Calculated properties

BaLaPd2Ga2 in P-3m1
functional: r2SCAN meta-GGA
mean atoms-in-molecules (AIM) charge on Ba: 1.22 e
mean atoms-in-molecules (AIM) charge on La: 1.50 e
mean atoms-in-molecules (AIM) charge on Pd: -1.13 e
mean atoms-in-molecules (AIM) charge on Ga: -0.23 e

K₄Pa₃ZrTe₈ in R3̄m, no. 166
functional: r2SCAN+rVV10
magnitude of the spin contribution to the protactinium magnetic moment in the presence of SOC: 1.34 μB
magnitude of the spin contribution to the zirconium magnetic moment in the presence of SOC: 0.84 μB

FeAu2F8 in P21/c
functional: r2SCAN+U
volume per atom: 14.3 Å^3/atom

arsenic dioxide in Pnma, no. 62
functional: HSE06 hybrid DFT
calculated energy band gap: 5.53 eV

Ag₃Fe(AsO₄)₂ in C2/m, no. 12
functional: r2SCAN+U shifted to the HSE06 gap
refractive index n (λ → ∞): 2.04
ε_inf: 4.18
RI at 589 nm: 2.13
zero-frequency electronic birefringence Δn(0): 0.031
Δn at 589 nm: 0.036
photon energy at which the direct absorption coefficient reaches 1 μm⁻¹: 2.93 eV

CuAlS₂(110) (I4̄2d)/Y₂O₃(110) (Ia3̄) stack
functional: r2SCAN+rVV10
ideal work of separation: 1.77 J m⁻²
d_min (film–substrate): 1.75 Å
dipole potential step across the interface: 3.41 eV

Hf₃Zr₃MnBi₂ in P6̄2m, no. 189
functional: r2SCAN meta-GGA
per-atom electron population of the occupied Hf(5d) states: 3.1
band center ε_5d − EF of occupied Hf states: -1.78 eV
per-atom electron population of the occupied Zr(4d) states: 3.2
band center ε_4d − EF of occupied Zr states: -1.74 eV
per-atom electron population of the occupied Mn(3d) states: 5.7
band center ε_3d − EF of occupied Mn states: -2.53 eV

α-titanium sesquioxide, point defect Mn_Ti, 1 in every 16 substituted
functional: r2SCAN meta-GGA
ΔE_sub: 1.93 eV

Ba₂ZnS₃ in Pnma, no. 62
functional: r2SCAN+rVV10 and r2SCAN
conduction-band Fröhlich electron–phonon coupling constant: 1.90
polaron binding energy for electrons: 63 meV
electron polaron mass: 0.85 m_e
Fröhlich polaron coupling constant for holes: 2.65
hole-polaron binding energy Eb: 89 meV
hole polaron effective mass: 2.3 m_e

rock-salt zinc(II) oxide
functional: r2SCAN+SOC
valence-band spin splitting: 0.00 meV
k-linear spin-splitting coefficient of the valence band: 0.00 eV Å
conduction-electron spin splitting: 0.00 meV
spin-splitting strength α in the conduction band: 0.00 eV Å

PdPaF₆ in P1̄, no. 2
functional: r2SCAN+rVV10
valence-band separation Ev1 − Ev2 within the VBM spin channel: 0.43 eV
energy separation between the spin-up and spin-down valence-band maxima: 0.50 eV

Th₃Sb₂N₂ in C2/m, no. 12
functional: r2SCAN meta-GGA
mean atoms-in-molecules (AIM) charge on Th: 2.15 e
mean atoms-in-molecules (AIM) charge on Sb: -1.46 e
mean atoms-in-molecules (AIM) charge on N: -1.76 e

BWO in Aea2, no. 41
functional: vdW-DF3-opt1
harmonic average of the effective mass of holes over crystal directions: 3.431 m_e

Hf₃MoMn₈ in P1, no. 1
functional: r2SCAN meta-GGA
C24: 4.9 GPa
C25: 1.8 GPa
C26: 3.0 GPa
C34: -6.3 GPa
C35: -2.4 GPa
C36: -1.5 GPa

YFe₄Ge₂ in Pnnm, no. 58
functional: r2SCAN meta-GGA
mass per unit volume: 7.20 g cm⁻³
signed distance to the hull of all other phases (positive above): 42 meV atom⁻¹
energy of cohesion: 4.66 eV/atom
Fermi-level density of states: 0.47 per eV per atom

TiAlN₂(001) (P4/mmm) [rock salt (100)]/ScPt₃(100) (Pm3̄m) stack
functional: r2SCAN+rVV10
ideal work of separation: 3.73 J m⁻²
d_min (film–substrate): 2.43 Å
contact potential difference Φ(TiAlN₂) − Φ(ScPt₃): -2.61 eV

Zr₂V₄Ge₃C₃ in C2/c, no. 15
functional: r2SCAN meta-GGA
⟨V_Bader⟩(Zr): 12.9 Å3
⟨V_Bader⟩(V): 9.4 Å3
⟨V_Bader⟩(Ge): 19.7 Å3
⟨V_Bader⟩(C): 11.8 Å3

PbTeF₆ in P2₁/c, no. 14
functional: r2SCAN meta-GGA
average on-site IFC (Pb): 95 N/m
average on-site IFC (Te): 476 N/m
average on-site IFC (F): 104 N/m

ordered Ba₀.₅Ca₀.₅Si₂ in P6/mmm, no. 191, (2+2) SL
functional: PET-OMAD-S (machine-learned potential)
volume per atom: 22.0 Å^3/atom

CaSnO₂S in P4mm, no. 99
functional: r2SCAN meta-GGA
remark: signs depend on the cell's orientation
NLO coefficient d33: -14.3 pm/V
NLO coefficient d31: -6.13 pm/V

MgSi₅P₂ in P4̄m2, no. 115
functional: r2SCAN meta-GGA
formation enthalpy: -0.20 eV/atom

MgPtMoO₆ in Pna2₁, no. 33
functional: r2SCAN meta-GGA
net spin moment: 0.00 μ_B/atom

ZrRhAu in I4mm, no. 107
functional: r2SCAN meta-GGA
remark: elastically unstable
mass per unit volume: 12.3 g cm⁻³

Y₂MoCrC₃ in Cm, no. 8
functional: r2SCAN meta-GGA
bulk modulus B0: 151 GPa